* rock-salt AgBr (Fm-3m): GGA-PBEsol unit cell volume 182.6 Å³, number of atoms in the cell 8, volume per atom 22.82 Å³